Computed values

Compound	Space group	Method	Result
Sr2SbF	Pmmn	r²SCAN	unit-cell volume (Z = 2) 241.1 Å³
ordered Ge0.1Si0.9	R3m	MACE-MPA-0 (machine-learned potential)	unit-cell volume (hexagonal axes) 620.7 Å³; number of atoms in the cell 30
HgZnS2	P3m1	PET-OMAD-S+D3(BJ) (machine-learned potential)	unit-cell volume 85.63 Å³; number of formula units Z 1; volume per atom 21.41 Å³
K4Co3F12	C2/m	r2SCAN+U	unit-cell volume 518.3 Å³; number of formula units Z 2; volume per atom 13.64 Å³
Be(OH)2	P2_12_12_1	r²SCAN	unit-cell volume (Z = 4) 145.6 Å³
AlTe	C2/m	DFT-LDA	unit-cell volume 709.0 Å³; number of atoms in the cell 24; volume per atom 29.54 Å³
ZnY2SiN4	I-42m	MS0	unit-cell volume (Z = 2) 226.1 Å³
Y2Se3	P-3m1	GGA-PBEsol	unit-cell volume (Z = 1) 129.0 Å³
La4Ni3RuSi4	P-4m2	r²SCAN	unit-cell volume (12 atoms) 246.4 Å³; volume per atom 20.53 Å³
ordered In0.25Ga0.75P0.75Sb0.25	Pm	r²SCAN	unit-cell volume 189.4 Å³; number of atoms in the cell 8
CuZn2AlSe4	I-42m	GGA-PBEsol	unit-cell volume 349.0 Å³; number of atoms in the cell 16
SiBiTe3	R-3	HSE06+D3	unit-cell volume (hexagonal axes) 1013 Å³; number of atoms in the cell 30